First-principles data

## matlockite-type calcium chloride fluoride
r²SCAN results
average Bader volume per Ca atom: 12.1 Å³
average Bader volume per Cl atom: 26.9 Å³
average Bader volume per F atom: 12.4 Å³

## Ge1 Rh1 Ta1 (Pnma, #62), (100) surface plane, Ta termination above Rh
r²SCAN results
isotropic surface stress f (tensile positive): -5.0 N/m

## ZnGa$_2$O$_4$(110) on top of NiAl(110)
r2SCAN+rVV10 results
remark: this method missed its lab check
film-normal component of the film material's bulk static dielectric tensor: 10.5
optical permittivity ε$_{opt}$ of the film material (bulk crystal, along the film normal): 3.87

## As5 Ga4 In2 Sb1 (C2, #5)
HSE06 results
computed widest band gap in the vicinity of the Fermi level: 0.751 eV
computed E$_{gap}$ (HOMO-LUMO): 0.751 eV

## ordered Cs$_{0.6}$Rb$_{0.4}$I (C2/m, #12)
r2SCAN shifted to the HSE06 gap + SOC results
refractive index in the long-wavelength limit: 1.70
ε$_∞$: 2.89
n at 589 nm: 1.74
long-wavelength birefringence: 0.001
birefringence at 589 nm: 0.002
V$_d$: 26

## Au2 Se4 Sn1 Sr1 (I222, #23)
r²SCAN results
powder d$_{eff}$: 17.9 pm/V
max. d$_{SHG}$ (all polarizations parallel): 24.5 pm/V
Miller coefficient: 0.064 pm/V

## Al1 In1 O2 Sr6 (Fm$\bar{3}$m, #225)
vdW-DF3-opt2 results
DOS within ~0.4 eV of E$_F$: 0.697 states/eV per atom
ΔH$_{mix}$ relative to Sr$_3$InO (Pm$\bar{3}$m) and Sr$_3$AlO (Pm$\bar{3}$m): 0.510 meV per atom

## film of BaSrTi$_2$O$_6$(100) [perovskite (110)] on Si(100), lattice match 4
r2SCAN+rVV10 with HSE06 band edges results
valence band offset of BaSrTi$_2$O$_6$ with respect to Si: -2.88 eV
conduction band offset of BaSrTi$_2$O$_6$ with respect to Si: -0.694 eV

## Bi1 Rb1 Se1 Te1 (R3m, #160)
r²SCAN results
m$_e$*: 0.18 m_0

## Rh3Si4 (Pnma), (001) surface, ending in Si over Rh (out of RhSi), half a plane of Rh, Si, Si, Si (out of RhSi), Rh and Si
r²SCAN results
surface formation energy: 1.93 J/m2

## Na2CuP4O12 (C2/c)
r2SCAN+U results
minimum P–O interatomic distance: 1.48 angstrom
minimum Cu–O interatomic distance: 1.94 angstrom
minimum Na–O interatomic distance: 2.27 angstrom

## C$_7$H$_{15}$BrN$_2$O (P2$_1$, #4)
HSE06 results
computed direct gap E$_g$^dir: 6.23 eV
bandgap calculated with spin–orbit coupling (SOC): 6.06 eV
computed E$_g$^dir (with SOC): 6.10 eV